Computed values

Na3V4O8 (Pmm2) was studied in r²SCAN, where its density equals 4.05 g/cm^3, its formation energy ΔEcp relative to the most competing phases equals 33 meV atom⁻¹, its cohesion energy equals 5.42 eV per atom and its density of states at the Fermi level equals 0.16 per eV per atom.

Within r²SCAN, LuPdSn (Pnma) is found to have a density of 10.50 g/cm^3, a formation energy ΔEcp relative to the most competing phases of 18 meV atom⁻¹, a cohesion energy of 4.80 eV per atom and a density of states at the Fermi level of 0.37 per eV per atom.

Within r²SCAN, BaAl2O(BO3)2 (Cm) is found to have a density of 2.82 g/cm^3, a formation energy ΔEcp relative to the most competing phases of 40 meV atom⁻¹ and a cohesion energy of 6.49 eV per atom.

Th7Co3 (P63mc) was studied in GGA-PBE, where its density equals 11.74 g/cm^3, its formation energy ΔEcp relative to the most competing phases equals -11 meV atom⁻¹, its cohesion energy equals 6.16 eV per atom and its density of states at the Fermi level equals 1.19 per eV per atom.

BaAg2As4 (I4/mmm) was studied in r2SCAN+rVV10, where its density equals 5.99 g/cm^3, its formation energy ΔEcp relative to the most competing phases equals 192 meV atom⁻¹, its cohesion energy equals 3.24 eV per atom and its density of states at the Fermi level equals 0.29 per eV per atom.

Ba2InO3Cl (P4/nmm) was studied in r²SCAN, where its density equals 5.80 g/cm^3, its formation energy ΔEcp relative to the most competing phases equals -32 meV atom⁻¹ and its cohesion energy equals 4.91 eV per atom.

LiZrSi (P4/nmm) was studied in r²SCAN, where its density equals 4.07 g/cm^3, its cohesion energy equals 4.57 eV per atom and its density of states at the Fermi level equals 0.465 per eV per atom.

Within LDA, LaGeSi (P-6m2) is found to have a density of 6.14 g/cm^3 and a density of states at the Fermi level of 0.80 per eV per atom.

Hf5OsSb2 (I4/mcm) was studied in GGA-PBE, where its density equals 12.84 g/cm^3, its formation energy ΔEcp relative to the most competing phases equals 18 meV atom⁻¹, its cohesion energy equals 6.21 eV per atom and its density of states at the Fermi level equals 0.82 per eV per atom.

K4Au7Ge2 (R-3m) was studied in GGA-PBE, where its density equals 7.81 g/cm^3, its formation energy ΔEcp relative to the most competing phases equals -49 meV atom⁻¹, its cohesion energy equals 2.84 eV per atom and its density of states at the Fermi level equals 0.276 per eV per atom.

Within GGA-PBE, ZrFe6Co4Zn (P-4m2) is found to have a density of 8.20 g/cm^3, a formation energy ΔEcp relative to the most competing phases of 67 meV atom⁻¹, a cohesion energy of 4.81 eV per atom and a density of states at the Fermi level of 0.56 per eV per atom.

Li2UF8 (P-1) (no spin) was studied in r2SCAN+rVV10, where its density equals 5.02 g/cm^3 and its cohesion energy equals 4.86 eV per atom.

Within r²SCAN, cubic antiperovskite K3AuO is found to have a density of 3.85 g/cm^3 and a cohesion energy of 2.59 eV per atom.

Within r²SCAN, LuHfN (P4/nmm) is found to have a density of 12.31 g/cm^3, a cohesion energy of 6.49 eV per atom and a density of states at the Fermi level of 0.48 per eV per atom.

Ni4Ga5Sb (P3m1) was studied in r²SCAN, where its density equals 8.15 g/cm^3, its formation energy ΔEcp relative to the most competing phases equals 67 meV atom⁻¹, its cohesion energy equals 3.86 eV per atom and its density of states at the Fermi level equals 0.23 per eV per atom.

Within r2SCAN+rVV10, NaHf3Pd5 (I4mm) is found to have a density of 11.02 g/cm^3, a formation energy ΔEcp relative to the most competing phases of 104 meV atom⁻¹, a cohesion energy of 5.43 eV per atom and a density of states at the Fermi level of 0.59 per eV per atom.

Experiment gives Ti2CS (P63/mmc) a density of 4.62 g/cm³ (theoretical density from lattice parameters). Ti2CS (P63/mmc) was studied in r²SCAN, where its density equals 4.66 g/cm^3, its formation energy ΔEcp relative to the most competing phases equals -55 meV atom⁻¹, its cohesion energy equals 6.41 eV per atom and its density of states at the Fermi level equals 0.24 per eV per atom.

K2CN2 (Cmc21) was studied in r²SCAN, where its density equals 2.02 g/cm^3 and its cohesion energy equals 4.35 eV per atom.

Within r2SCAN+U, BaYFe4O8 (P1) is found to have a density of 4.91 g/cm^3 and a formation energy ΔEcp relative to the most competing phases of 36 meV atom⁻¹.

La3PdAl3Ge2 (P-62m) was studied in r²SCAN, where its density equals 6.05 g/cm^3, its cohesion energy equals 4.63 eV per atom and its density of states at the Fermi level equals 0.457 per eV per atom.

Within GGA-PBE, CaNi2Rh (R-3m) is found to have a density of 6.94 g/cm^3, a formation energy ΔEcp relative to the most competing phases of 36 meV atom⁻¹, a cohesion energy of 4.49 eV per atom and a density of states at the Fermi level of 1.24 per eV per atom.

Within r2SCAN+rVV10, Ga3AsTe2Br2 (P3m1) is found to have a density of 4.92 g/cm^3, a formation energy ΔEcp relative to the most competing phases of 23 meV atom⁻¹ and a cohesion energy of 3.11 eV per atom.

K2PbH2S3 (Cm) was studied in r2SCAN+rVV10, where its density equals 3.43 g/cm^3, its formation energy ΔEcp relative to the most competing phases equals 64 meV atom⁻¹ and its cohesion energy equals 3.15 eV per atom.

Within r²SCAN, ScNbB3 (Cmcm) is found to have a density of 5.38 g/cm^3, a cohesion energy of 6.67 eV per atom and a density of states at the Fermi level of 0.29 per eV per atom.